PET-OMat-S (machine-learned potential) predicts that Nb5Mn4Rh in P4/mmm has a volume of 15 A^3/atom.
r²SCAN gives Pd2Cu2Au5 in No. 2 an elastic constant C45 of -3.1 GPa, an elastic constant C46 of 14.8 GPa and an elastic constant C56 of -0.2 GPa.
r²SCAN gives Pu2Cl3F2 in No. 12 a Pu atomic magnetic moment μ(Pu) of 4.79 μ_B.
r²SCAN predicts that Mg5RhAg in P4/mmm has a real part of the dielectric function at 633 nm of -12 and an imaginary dielectric function ε2(633 nm) of 11.
r2SCAN+rVV10 shifted to the HSE06 gap predicts that K2CeSe3 in No. 12 has a long-wavelength refractive index of 2.37, an electronic part of the relative permittivity (εel) of 5.64, a real refractive index (589 nm) of 3.08, a zero-frequency electronic birefringence Δn(0) of 0.206, a birefringence at 589 nm of 0.695 and a photon energy at which the direct absorption coefficient reaches 1 μm⁻¹ of 2.15 eV.
r²SCAN predicts that PtIrO4 in No. 65 has a magnitude of ms(Ir) with SOC of 0.31 μ_B.
r²SCAN predicts that the (100) surface of LiNbO2F2 in P21 (remark: may be polar) has a γ_surf of 2.2 J/m^2.
HSE06 + spin-orbit coupling predicts that ZrPtSi in No. 62 has an intrinsic charge-carrier density (ni, 300 K) of 1.1e+20 per cm³, an intrinsic charge-carrier density (ni, 600 K) of 1.7e+20 per cm³ and an intrinsic charge-carrier density (ni, 900 K) of 2.7e+20 per cm³.